DFT results

When Ba$_4$Ga$_5$AlO$_{12}$Te (No. 82) is calculated with r2SCAN, the volume of the conventional unit cell is 942.5 Å³ and the number of atoms in the cell is 46.
We ran TM on HfZrSiP (No. 187) and found that its volume of the conventional unit cell (Z = 2) is 148.5 Å³.
We ran PBEsol on Sr$_2$TiZnO$_6$ (No. 123) and found that its volume of the conventional unit cell (10 atoms) is 118.9 Å³.
We ran AM05 on ZrTa$_2$Al$_4$ (No. 139) and found that its volume of the conventional unit cell (Z = 2) is 240.7 Å³.
We ran MACE-MPA-0 (machine-learned potential) on FePt$_3$Co$_2$ (No. 47) and found that its volume of the conventional unit cell (Z = 2) is 164.6 Å³.
We ran r2SCAN+rVV10 on SrHgF$_4$ (No. 26) and found that its volume of the conventional unit cell is 162.6 Å³ and its number of formula units Z is 2.
When Ti$_5$Te$_4$ (No. 87) is calculated with r2SCAN, the volume of the conventional unit cell (Z = 2) is 417.1 Å³.
We ran r2SCAN+rVV10 on B$_3$AsP$_2$ (No. 44) and found that its volume of the conventional unit cell is 147.0 Å³, its number of formula units Z is 2 and its volume per atom is 12.25 Å³.